At the r2SCAN level, MgTi2W (P4/mmm) shows a g(E_F) of 0.88 per eV per atom.
According to r2SCAN, Ti5NbAl6 (Immm) has a g(E_F) of 0.57 per eV per atom.
According to r2SCAN, Pt2VAl (P4/mmm) has a g(E_F) of 0.32 per eV per atom.
At the r2SCAN level, Heusler Ru2FeSi shows a g(E_F) of 0.51 per eV per atom.
According to r2SCAN, MnCoAs2 (Pmc2_1) has a g(E_F) of 0.52 per eV per atom.
According to r2SCAN, rubidium sesquioxide (P1) has a g(E_F) of 0.63 per eV per atom.
At the r2SCAN level, Sc4Pd5Pt (C2/m) shows a g(E_F) of 0.51 per eV per atom.
At the r2SCAN level, Nb4GaGeC2 (P-6m2) shows a g(E_F) of 0.34 per eV per atom.